{"formula": "rhombohedral BaF12Sn2Sr", "sg": "No. 166", "xc": "PET-MAD-S 1.6 (machine-learned potential)", "unit-cell volume (hexagonal axes) [Å³]": 692.7, "number of formula units Z": 3}
{"formula": "tetragonal Pt3RuY4", "sg": "No. 123", "xc": "GGA-PBEsol", "unit-cell volume (Z = 1) [Å³]": 160.9}
{"formula": "InCl", "sg": "Pnma", "xc": "GGA-PBE", "unit-cell volume [Å³]": 250.8, "number of atoms in the cell": 8}
{"formula": "L12 Pd3Sn", "sg": "No. 221", "xc": "GGA-PBEsol", "unit-cell volume [Å³]": 62.81, "number of formula units Z": 1}
{"formula": "monoclinic Fe5Ni6Si", "sg": "No. 12", "xc": "r2SCAN meta-GGA", "unit-cell volume [Å³]": 266.6, "number of formula units Z": 2}
{"formula": "HfZrGeP", "sg": "R3m", "xc": "PET-OMat-S (machine-learned potential)", "unit-cell volume (hexagonal axes, 12 atoms) [Å³]": 233.1}
{"formula": "ordered Hf0.5Zr0.5O2", "sg": "No. 88", "xc": "GGA-PBEsol", "unit-cell volume (24 atoms) [Å³]": 262.7}
{"formula": "orthorhombic InPd2Sr", "sg": "No. 62", "xc": "r2SCAN meta-GGA", "unit-cell volume [Å³]": 367.2, "number of formula units Z": 4, "volume per atom [Å³]": 22.95}
{"formula": "BaRu4Sb12", "sg": "Im-3", "xc": "r2SCAN meta-GGA", "unit-cell volume [Å³]": 824.8, "number of atoms in the cell": 34, "volume per atom [Å³]": 24.26}
{"formula": "monoclinic Ge2O7Y2", "sg": "No. 15", "xc": "GGA-PBEsol", "unit-cell volume (44 atoms) [Å³]": 610.9, "volume per atom [Å³]": 13.88}
{"formula": "chalcopyrite AgInS2", "xc": "HSE06 hybrid DFT", "unit-cell volume (16 atoms) [Å³]": 397.1}
{"formula": "cubic AgAlCuTi", "sg": "No. 216", "xc": "HSE06 hybrid DFT", "unit-cell volume (Z = 4) [Å³]": 241.2, "volume per atom [Å³]": 15.07}
{"formula": "trigonal Ge4Te5", "sg": "No. 164", "xc": "r2SCAN+rVV10", "unit-cell volume [Å³]": 251.3, "number of atoms in the cell": 9}
{"formula": "trigonal CoTe2", "sg": "No. 164", "xc": "r2SCAN meta-GGA", "unit-cell volume [Å³]": 69.51, "number of atoms in the cell": 3}
{"formula": "tetragonal Ag2Th", "sg": "No. 139", "xc": "GGA-PBEsol", "unit-cell volume [Å³]": 131.6, "number of atoms in the cell": 6}
{"formula": "rhombohedral HgO6Ti2Zn", "sg": "No. 146", "xc": "GGA-PBEsol", "unit-cell volume (hexagonal axes) [Å³]": 333.1, "number of atoms in the cell": 30, "volume per atom [Å³]": 11.10}